When double perovskite AgCs2AsCl6 in Fm-3m is calculated with r2SCAN+rVV10, the energy above hull (E_hull) is 0.0 meV/atom, the atomization energy per atom is 3.07 eV/atom and the mass density is 3.97 g/cc.

We ran r2SCAN+rVV10 on ScCd2CsBr8 in C2/m and found that its energy above hull (E_hull) is 87 meV/atom, its atomization energy per atom is 3.09 eV/atom and its mass density is 4.28 g/cc.

When Fe3Mn2Li5O10 in P-1 is calculated with r2SCAN+U, the energy above hull (E_hull) is 40 meV/atom and the mass density is 4.27 g/cc.

We ran r2SCAN meta-GGA on Rb3PO4·7H2O in P21 and found that its energy above hull (E_hull) is 0.0 meV/atom, its atomization energy per atom is 3.83 eV/atom and its mass density is 2.55 g/cc.

When NaTeO2Cl in P21/m is calculated with r2SCAN meta-GGA, the energy above hull (E_hull) is 23 meV/atom, the atomization energy per atom is 3.51 eV/atom, the mass density is 3.95 g/cc and the formation enthalpy with spin-orbit coupling is -1.439 eV/atom.

When LiRb2CsO2 in Pnnm is calculated with r2SCAN+rVV10, the energy above hull (E_hull) is 52 meV/atom, the atomization energy per atom is 2.94 eV/atom and the mass density is 4.07 g/cc.

When SbKrF7 in P21/c is calculated with r2SCAN+rVV10, the energy above hull (E_hull) is 0.0 meV/atom, the atomization energy per atom is 2.71 eV/atom, the mass density is 4.01 g/cc and the formation enthalpy with spin-orbit coupling is -1.705 eV/atom.

When AgBi2ScS5 in Cmc21 is calculated with r2SCAN meta-GGA, the energy above hull (E_hull) is 68 meV/atom, the atomization energy per atom is 3.72 eV/atom, the mass density is 5.66 g/cc and the formation enthalpy with spin-orbit coupling is -0.738 eV/atom.

When PdBi2O4 in P4/ncc is calculated with r2SCAN meta-GGA, the energy above hull (E_hull) is 0.0 meV/atom, the atomization energy per atom is 3.96 eV/atom, the mass density is 8.77 g/cc and the formation enthalpy with spin-orbit coupling is -0.984 eV/atom. Experiment gives it a density of 8.937 g/cm³ (tetragonal, Bi2CuO4 type, X-ray density, X-ray diffraction).

When Li2SrPbO4 in I-42m is calculated with r2SCAN meta-GGA, the energy above hull (E_hull) is 27 meV/atom, the atomization energy per atom is 4.34 eV/atom, the mass density is 5.88 g/cc and the formation enthalpy with spin-orbit coupling is -1.924 eV/atom.

We ran r2SCAN meta-GGA on Ac4O8PCl in Pmn21 and found that its energy above hull (E_hull) is 2 meV/atom, its atomization energy per atom is 6.43 eV/atom, its mass density is 7.30 g/cc and its formation enthalpy with spin-orbit coupling is -3.462 eV/atom.

We ran r2SCAN+rVV10 on URbCs2Se4 in P2/m and found that its energy above hull (E_hull) is 31 meV/atom, its atomization energy per atom is 3.86 eV/atom, its mass density is 5.12 g/cc and its formation enthalpy with spin-orbit coupling is -1.467 eV/atom.